Calculated properties

With r²SCAN+rVV10, we obtain for TlCdFBr2 (P2_1/m) a lowest Γ-point phonon frequency excluding acoustic modes (imaginary reported as negative) of 36.15 1/cm. With r²SCAN, we obtain for Mg16TaAl12 (I-43m) a ħω_p (intraband, unscreened) of 3.26 eV, a lowest plasmon frequency of 13.53 eV, a plasmonic quality factor −ε_1/ε_2 at 633 nm of 0.84, a fraction of incident sunlight absorbed by an opaque specimen of 22 %, a T_lum (film thickness 10 nm) of 11 % and an avg. Im ε_inter for λ from 800 to 2500 nm of 86. With r²SCAN, we obtain for Y4PtSe3 (I4/mmm) an orbital-resolved DOS at E_F for Y 4d (eV⁻¹ per Y atom) of 0.98, an orbital-resolved DOS at E_F for Pt 5d (eV⁻¹ per Pt atom) of 0.21 and an orbital-resolved DOS at E_F for Se 4p (eV⁻¹ per Se atom) of 0.085. Calculations on ZrTa2C2 (Immm) with HSE yield a lowest Γ-point phonon frequency excluding acoustic modes (imaginary reported as negative) of 158.7 1/cm. Calculations on La3Co2Al3 (C2/m) with r²SCAN yield a shear modulus μ of 31.5 GPa, an elastic modulus (E) of 81.2 GPa, a ν of 0.29, a ρ_calc of 5.74 g/cc, a hydrostatic bulk modulus of 63.1 GPa and a Ranganathan–Ostoja-Starzewski anisotropy index of 4.2. Calculations on Si on V's site in V2O5 (Pnma) (site 4c at 0.07 0.25 0.11) with r²SCAN+rVV10 with HSE06 band edges (remark: further charges may be stable) yield a transition level ε(2+/0) measured from the VBM of 1.58 eV, a transition level ε(2+/0) measured down from the CBM of 1.98 eV, an acceptor ionization energy (0/1−) of 1.88 eV and a transition level ε(0/1−) measured down from the CBM of 1.68 eV. With r²SCAN+rVV10 with HSE06 band edges, we obtain for a Si_i center in SnSiSe3 (P2_1/c) (optimal growth conditions for forming the defect) (remark: further charges may be stable) a formation energy for E_F in the middle of the band gap of 1.89 eV. With r²SCAN, we obtain for InMo4S8 (F-43m) (remark: has imaginary modes) a maximum imaginary frequency in the phonon spectrum (given as negative) of -159 1/cm. With RPA+ on r²SCAN's orbitals, we obtain for O diffusion via vacancies in rhombohedral lithium tantalate (+2 charge state) (remark: not checked against measurements) an E_mig for one 2.79 Å hop (second-shortest jump length) of 1.29 eV. Calculations on Cs2UI6 (P-3m1) with PET-OMat-S (machine-learned potential) yield an E_f of -1.35 eV atom⁻¹. As measured, Cs2O (R-3m) has a = 4.256, c = 18.99 Å (anti-CdCl2 type, single crystal, single-crystal X-ray diffraction) and a density of 4.65 g/cm³. With GGA-PBEsol, we obtain for anti-CdCl2-type caesium oxide a lattice parameter along the a axis of 4.125 Å, a c lattice constant of 20.65 Å, a ρ_calc of 4.613 g/cc, an average nearest-neighbor distance ⟨d_NN⟩ of 2.821 Å, a distance from oxygen to the closest atom in its first coordination shell of 2.821 Å and a longest O bond length in the first coordination shell of 2.821 Å. With r²SCAN+rVV10, we obtain for ZrN(100) (Fm-3m) grown on RbCl(100) (Fm-3m), lattice match 2 (remark: this method failed a lab check: work of separation) a work per unit area to separate the interface into two free surfaces of 0.358 J m-2. Calculations on Ba2Mg3In5 (Ibam) with r²SCAN yield a barium electric field gradient (V_zz) of 2.73 ×10²¹ V/m², a η_Q(Ba) of 0.28, an absolute value of eQV_zz/h at the barium nucleus of 15.6 MHz and a highest nuclear quadrupole resonance frequency of barium of 7.89 MHz. With r²SCAN, we obtain for Ta6Nb (R-3) a tantalum electric field gradient (V_zz) of 2.46 ×10²¹ V/m², a η_Q(Ta) of 0.43, an absolute value of eQV_zz/h at the tantalum nucleus of 188 MHz, a highest nuclear quadrupole resonance frequency of tantalum of 39.6 MHz, a niobium electric field gradient (V_zz) of 1.51 ×10²¹ V/m² and a η_Q(Nb) of 0.00. With r²SCAN, we obtain for a neutral V_Ba center in Ba2Zn2As2O (P6_3/mmc) (Wyckoff position 2a at (0, 0, 0), Ba-rich limit) a formation enthalpy of 5.05 eV. With r²SCAN, we obtain for Au4AlSn (C2/m) an orbital-resolved DOS at E_F for Au 5d (eV⁻¹ per Au atom) of 0.069, an orbital-resolved DOS at E_F for Al 3p (eV⁻¹ per Al atom) of 0.27, an orbital-resolved DOS at E_F for Sn 5s (eV⁻¹ per Sn atom) of 0.089 and an orbital-resolved DOS at E_F for Sn 5p (eV⁻¹ per Sn atom) of 0.38.